Computed values

TiTaN₂ (P3̄m1, no. 164) / PET-OMAD-S (machine-learned potential) / conventional cell volume: 40.40 Å³ / number of formula units Z: 1 / volume per atom: 10.10 Å³
Ga₂Al₃As₅ (I4̄m2, no. 119) / r2SCAN / unit cell volume (20 atoms): 456.8 Å³
CsRb₃TeHI (Imm2, no. 44) / PBEsol+D3 / volume of the unit cell: 566.9 Å³ / number of atoms in the cell: 14
BiBeHBO₄(OH) (P1, no. 1) / r2SCAN+rVV10 / unit-cell volume: 92.70 Å³ / number of atoms in the cell: 10
CrAu3 (I4/mmm) / r2SCAN / volume of the unit cell (8 atoms): 135.5 Å³ / volume per atom: 16.94 Å³
NbPtGe (Pnma, no. 62) / PET-OMat-S (machine-learned potential) / conventional cell volume (12 atoms): 195.7 Å³ / volume per atom: 16.31 Å³
Ru6AgCu (C2/m) / SevenNet-0 (machine-learned potential) (remark: doubtful: it relaxed to a cell whose proportions differ from the given one's by over 8%) / volume of the conventional unit cell (16 atoms): 234.1 Å³
Fe₅PtPdNi (Imma, no. 74) / EAM (force field) / cell volume (Z = 4): 389.7 Å³ / volume per atom: 12.18 Å³
Sr₄RhSbO₈ (C2/m, no. 12) / PET-MAD-S 1.6 (machine-learned potential) / volume of the unit cell (Z = 2): 400.4 Å³ / volume per atom: 14.30 Å³
Sr₂CaPt₄Ge₃ (P4̄m2, no. 115) / r2SCAN / unit cell volume (10 atoms): 209.4 Å³
SrSnO₃ (R3̄c, no. 167) / MACE-MPA-0+D3(BJ) (machine-learned potential) / unit cell volume (hexagonal axes, 30 atoms): 404.4 Å³
Ag2In2Te3Se (Pc) / PET-OMat-S (machine-learned potential) / volume of the unit cell: 535.4 Å³ / number of formula units Z: 2 / volume per atom: 33.46 Å³
Al₃BN₄ (P3m1, no. 156) / LDA / conventional cell volume: 73.50 Å³ / number of atoms in the cell: 8 / volume per atom: 9.187 Å³
MgZnTe₂ (R3m, no. 160) / MACE-MPA-0 (machine-learned potential) / unit cell volume (hexagonal axes): 386.7 Å³ / number of atoms in the cell: 12
CsCrTe₂ (R3m, no. 160) / PBEsol / cell volume V (hexagonal axes, Z = 3): 373.0 Å³
KMnF₃ (P4/mmm, no. 123) / r2SCAN / unit cell volume (5 atoms): 73.19 Å³ / volume per atom: 14.64 Å³